## Zn3Al in No. 139
PBEsol results
(ρλ)_avg over directions: 5.809 10⁻¹⁶ Ω m²
ρ_0λ within the basal plane: 5.673 10⁻¹⁶ Ω m²
ρλ along the c-axis: 6.100 10⁻¹⁶ Ω m²
ν (Hill average): 0.414

## AuCuZnAl in No. 99
PBEsol results
(ρλ)_avg over directions: 10.70 10⁻¹⁶ Ω m²
ρ_0λ within the basal plane: 10.19 10⁻¹⁶ Ω m²
ρλ along the c-axis: 11.90 10⁻¹⁶ Ω m²
ν (Hill average): 0.388

## HfZrLiZn in No. 99
PBEsol results
(ρλ)_avg over directions: 11.90 10⁻¹⁶ Ω m²
ρ_0λ within the basal plane: 12.20 10⁻¹⁶ Ω m²
ρλ along the c-axis: 11.36 10⁻¹⁶ Ω m²
ν (Hill average): 0.340
polycrystalline longitudinal sound velocity: 4.006 km s⁻¹
speed of sound (shear waves, polycrystal): 1.971 km s⁻¹